crystal; symmetry; case; method; CO adsorption energy (HSE06+D4) [eV]
CuZn2AlSe4(101); I-42m; slab: large; the study of adsorption in HSE06+D4 (starting from r2SCAN's structures); -0.79
Pt2SiP2Se(010); Pca2_1; slab: large; the study of adsorption in HSE06+D4 (starting from r2SCAN+rVV10's structures); -1.38